Calculations on ordered Cd0.5Hg0.5S0.5Te0.5 (R3m, no. 160) with Stillinger-Weber (force field) yield a conventional cell volume (hexagonal axes) of 349.4 Å³ and a number of atoms in the cell of 12. With PBE+U, we obtain for Li2La2Cr3O10 (Immm) a conventional cell volume of 381.5 Å³ and a number of atoms in the cell of 34.